Computed values

## MoAl3 (Immm)
r²SCAN results
first-step mass gain due to Mg uptake: 68.7 %